According to r2SCAN+U, the (100) surface of platinum tungsten oxide (PtWO4) [Cmmm] has a work function of 6.28 eV. At the DFT-HSE06 level, Pb on Bi's site in BiBO3 [P21/c] shows a transition level above valence band (+1/-1) of 0.80 eV and a transition level below conduction band (+1/-1) of 3.63 eV.